Calculated properties

Formula, Symmetry, Theory, Result
Al3Cu2Tb, #191, PBEsol, unit cell volume (Z = 1) 97.58 Å³
Hf2N5Ti3, #166, PET-OMat-S (machine-learned potential), volume of the conventional unit cell (hexagonal axes) 313.9 Å³; number of formula units Z 3
GeI6TlY, #149, SevenNet-l3i5 (machine-learned potential), unit cell volume (Z = 1) 411.1 Å³
LaOH, F-43m, MACE-MPA-0 (machine-learned potential), unit-cell volume 178.4 Å³; number of formula units Z 4; volume per atom 14.86 Å³
Ba3MnSb3, Cmce, PBE, cell volume V 2183 Å³; number of atoms in the cell 56
MnO6SnW, #102, r2SCAN+U, cell volume 212.0 Å³; number of formula units Z 2
AsRbSn, #160, HSE06, "volume of the conventional unit cell (hexagonal axes, Z = 3) 305.6 Å³"
Cl3KTi, #62, r2SCAN+rVV10, unit cell volume 495.0 Å³; number of formula units Z 4